Simulation summary

compound & space group & system & functional & result \\
\hline
wurtzite ZnO & P63mc & Li–Mg defect pair (Li_i–Mg_Zn) & DFT-HSE06 & net spin moment at charge +1 0 μ_B \\
tetragonal VMo8 & I4/mmm & - & DFT-r2SCAN & 11 component of the elastic stiffness tensor in Voigt notation 482 GPa; 12 component of the elastic stiffness tensor in Voigt notation 156 GPa; 13 component of the elastic stiffness tensor in Voigt notation 155 GPa; 33 component of the elastic stiffness tensor in Voigt notation 483 GPa; 44 component of the elastic stiffness tensor in Voigt notation 99.1 GPa; 66 component of the elastic stiffness tensor in Voigt notation 99.0 GPa \\